Simulation summary

tetragonal Ni<sub>2</sub>PdTaGe<sub>2</sub> (space group #99); LDA; electronic DOS in a window of about ±0.2 eV centered on the Fermi energy 0.819 states/eV per atom; highest spin magnetic moment among all atomic sites 0.000 μB
rhombohedral NiCoTi<sub>2</sub>Si<sub>2</sub> (space group #160); HISS; electronic DOS in a window of about ±0.2 eV centered on the Fermi energy 0.499 states/eV per atom
Re2MoTe6 (space group C2/m); LDA; electronic DOS in a window of about ±0.2 eV centered on the Fermi energy 0.622 states/eV per atom
tetragonal Pt<sub>4</sub>Rh<sub>4</sub>W (space group #139); optPBE-vdW; electronic DOS in a window of about ±0.2 eV centered on the Fermi energy 0.973 states/eV per atom
hexagonal AlNi<sub>2</sub>Y (space group #194), lattice parameters set to ScNi<sub>2</sub>Al values; LAK; electronic DOS in a window of about ±0.2 eV centered on the Fermi energy 0.575 states/eV per atom
SnPt2S2Se4 (space group P3m1), +2.4% uniaxial strain along [1-100], other dimensions held; r2SCAN+D3(BJ) (remark: doubtful: the average over energy may be far from the value at the Fermi level itself, and can even change the other way); electronic DOS in a window of about ±0.2 eV centered on the Fermi energy 0.095 states/eV per atom
cubic Ag (space group #225), uniaxially strained by +2% along [110], zero transverse strain; TASK; electronic DOS in a window of about ±0.2 eV centered on the Fermi energy 0.245 states/eV per atom; ⟨v<sub>F</sub>⟩ 15.64 10⁵ m/s; Drude plasma energy ħω_p averaged over directions 9.600 eV; bulk resistivity × MFP, directional mean 8.570 10⁻¹⁶ Ω m²; vs observed: unstrained Ag (Fm-3m): plasma energy = 9 eV
hexagonal In<sub>2</sub>Ni<sub>3</sub>Ge (space group #191), lattice parameters set to Ni<sub>3</sub>In<sub>2</sub>Sn values; r2SCAN; electronic DOS in a window of about ±0.2 eV centered on the Fermi energy 0.466 states/eV per atom; spin polarization near the Fermi level -4.39 %; highest spin magnetic moment among all atomic sites 0.231 μB